Simulation summary

CdGa2Te2Se2 in C2 / r2SCAN+rVV10 / calculated least direct gap slope with log volume: -2.18 eV / hydrostatic bulk modulus: 37.2 GPa
H2OSrV in I4/mcm, #140 / r2SCAN / calculated least direct gap slope with log volume: 1.71 eV / log moment slope with log volume: 0.25 / hydrostatic bulk modulus: 97.9 GPa
brownmillerite Ca2Cr2O5 / r2SCAN+U / calculated least direct gap slope with log volume: 0.95 eV / log moment slope with log volume: 0.17 / hydrostatic bulk modulus: 139 GPa